Calculations on YAuAl₃ in #62 with r2SCAN meta-GGA yield a shortest Au–Al distance of 2.51 Å and a shortest Y–Al distance of 3.09 Å. With r2SCAN+rVV10, we obtain for La₃InSe₂ in #71 a shortest La–Se distance of 3.05 Å and a shortest La–In distance of 3.13 Å. With r2SCAN meta-GGA, we obtain for Ca₄RhBi in #15 a shortest Ca–Rh distance of 2.89 Å and a shortest Ca–Bi distance of 3.31 Å. With r2SCAN+rVV10, we obtain for Ba₂PtGe in #160 a shortest Pt–Ge distance of 2.58 Å, a shortest Ba–Ge distance of 3.32 Å and a shortest Ba–Pt distance of 3.32 Å.